NaPd3Pb5 [P6/mmm] was studied in r²SCAN, where its volumetric mass density equals 9.90 g/cm3, its E<sub>hull</sub> (compound itself excluded from the hull) equals 76 meV per atom, its cohesive energy E<sub>c</sub> equals 3.26 eV atom⁻¹ and its DOS at E<sub>F</sub> equals 0.51 per eV per atom.
Within r²SCAN, HgIn2SnI4 [C2/m] is found to have a volumetric mass density of 5.687 g/cm3, a mean nearest-neighbour distance of 3.237 Å, a cell length a of 14.22 Å, a b of 4.680 Å, a unit-cell edge length c of 10.10 Å and a β (conventional cell) of 113.4 °.
triclinic H<sub>3</sub>O<sub>6</sub>P<sub>2</sub>Rb [P-1] was studied in r2SCAN+rVV10, where its volumetric mass density equals 2.67 g/cm3, its E<sub>hull</sub> (compound itself excluded from the hull) equals 45 meV per atom and its cohesive energy E<sub>c</sub> equals 4.50 eV atom⁻¹.
Within r2SCAN+rVV10, Al–Ta–Ti–O glass (23.4 at.% Al, 7.6 at.% Ta, 5 at.% Ti and 64 at.% O) (remark: a learned potential made the glass) is found to have a gravimetric density of 4.735 g/cm3, an elastic modulus of 141 GPa, an avg. CN of cations of 4.99, an average nearest-neighbor bond length of 1.873 Å and a formation energy of -3.18 eV atom⁻¹.
Within r²SCAN, rhombohedral SbSc<sub>2</sub>Se [R-3m] is found to have a volumetric mass density of 5.28 g/cm3, an E<sub>hull</sub> (compound itself excluded from the hull) of 38 meV per atom, a cohesive energy E<sub>c</sub> of 4.74 eV atom⁻¹ and a DOS at E<sub>F</sub> of 0.49 per eV per atom.
Within r2SCAN+rVV10, Cu2SiO3(SeO3) [P21/c] is found to have a volumetric mass density of 4.52 g/cm3, an E<sub>hull</sub> (compound itself excluded from the hull) of 107 meV per atom and a cohesive energy E<sub>c</sub> of 4.67 eV atom⁻¹.
Within r²SCAN, trigonal C<sub>3</sub>HfMo<sub>2</sub> [P-3m1] is found to have a volumetric mass density of 10.26 g/cm3, a mean nearest-neighbour distance of 2.206 Å, a cell length a of 3.130 Å, a unit-cell edge length c of 7.752 Å and a mean distance d<sub>avg</sub> of the 6 nearest atoms from the Mo site of 2.199 Å.
monoclinic Mg<sub>2</sub>N<sub>3</sub>V [C2/c] was studied in r²SCAN, where its volumetric mass density equals 3.52 g/cm3.